According to DFT-r2SCAN, Ti$_{2}$BiAs [P6$_{3}$/mmc] has a bulk modulus of 105 GPa.